Simulation summary

r2SCAN predicts that Cu8Ga3Sc (No. 156) has a nearest neighbours (Cu–Cu) of 2.38 Å, a nearest neighbours (Cu–Ga) of 2.72 Å and a nearest neighbours (Sc–Cu) of 2.83 Å. r2SCAN predicts that AuCu2Pt5 (No. 55) has a nearest neighbours (Pt–Cu) of 2.70 Å, a nearest neighbours (Pt–Pt) of 2.72 Å and a nearest neighbours (Cu–Au) of 2.74 Å. r2SCAN predicts that L21 Au2CeIn has a nearest neighbours (Au–In) of 3.08 Å and a nearest neighbours (Ce–Au) of 3.08 Å. r2SCAN predicts that PdF2 (Pa-3) has a nearest neighbours (Pd–F) of 2.18 Å. r2SCAN predicts that Ga2LaRh3 (No. 191) has a nearest neighbours (Rh–Ga) of 2.50 Å and a nearest neighbours (La–Ga) of 3.26 Å. r²SCAN+U predicts that MnNdO4 (No. 141) has a nearest neighbours (Mn–O) of 1.69 Å and a nearest neighbours (Nd–O) of 2.42 Å. r2SCAN gives Co2Ni (No. 141) a nearest neighbours (Co–Co) of 2.44 Å and a nearest neighbours (Ni–Ni) of 2.44 Å. r2SCAN predicts that Se2SiY3 (No. 71) has a nearest neighbours (Y–Si) of 2.83 Å and a nearest neighbours (Y–Se) of 2.89 Å. r2SCAN gives AlMo2V5 (No. 139) a nearest neighbours (V–Al) of 2.63 Å, a nearest neighbours (V–Mo) of 2.63 Å and a nearest neighbours (V–V) of 2.63 Å. r2SCAN gives AuMgPdTi (No. 216) a nearest neighbours (Mg–Pd) of 2.77 Å, a nearest neighbours (Ti–Au) of 2.77 Å and a nearest neighbours (Ti–Pd) of 2.77 Å. r²SCAN+rVV10 gives L10 AgSbTe2 a nearest neighbours (Ag–Te) of 3.01 Å and a nearest neighbours (Sb–Te) of 3.01 Å. r2SCAN gives F4RbSc (No. 63) a nearest neighbours (Sc–F) of 1.97 Å and a nearest neighbours (Rb–F) of 2.81 Å. r²SCAN+rVV10 gives CsCuTe4U (No. 11) a nearest neighbours (Cu–Te) of 2.53 Å, a nearest neighbours (U–Te) of 2.96 Å and a nearest neighbours (Cs–Te) of 3.65 Å. r2SCAN predicts that Zr6Pb2O (P4/mnc) has a nearest neighbours (Zr–O) of 2.25 Å and a nearest neighbours (Zr–Pb) of 3.08 Å. r2SCAN predicts that Al3CoSn2Y3 (No. 189) has a nearest neighbours (Co–Al) of 2.64 Å, a nearest neighbours (Y–Co) of 2.77 Å and a nearest neighbours (Al–Sn) of 2.92 Å. r2SCAN predicts that AlF6LiRb2 (No. 166) has a nearest neighbours (Al–F) of 1.81 Å, a nearest neighbours (Li–F) of 2.05 Å and a nearest neighbours (Rb–F) of 2.86 Å. r2SCAN gives AcIK2O6 (No. 225) a nearest neighbours (I–O) of 1.88 Å, a nearest neighbours (Ac–O) of 2.44 Å and a nearest neighbours (K–O) of 3.07 Å. r2SCAN gives Co3Ga5 (No. 118) a nearest neighbours (Co–Ga) of 2.32 Å. r2SCAN predicts that CuPdPtTi (No. 216) has a nearest neighbours (Pd–Cu) of 2.65 Å, a nearest neighbours (Ti–Pd) of 2.65 Å and a nearest neighbours (Ti–Pt) of 2.65 Å. r2SCAN predicts that Cu2CmO4 (No. 88) has a nearest neighbours (Cu–O) of 1.88 Å and a nearest neighbours (Cm–O) of 2.44 Å. r²SCAN+rVV10 gives C15H20BrNO3 (No. 4) a nearest neighbours (C–Br) of 1.90 Å.